DFT results

| compound | symmetry | theory | minimum ħω_p over polarizations [eV] | total solar absorptance of a smooth, flat surface [%] | LSPR quality factor −ε′/ε″ (λ = 633 nm) | spectral reflectance at 633 nm [%] | light transmittance τv of a layer of thickness 10 nm under daylight illumination [%] | reflectivity difference ΔR between polarisations at λ = 633 nm [points] |
|---|---|---|---|---|---|---|---|---|
| tetragonal K₂Pt₂B | I4cm | DFT-r2SCAN | 1.58 | 69 | 0.00 | 18 | 69 | 13 |